Calculated properties

We ran LDA on Ti3In (I4/mmm) and found that its cell volume V is 134.4 Å³ and its number of formula units Z is 2.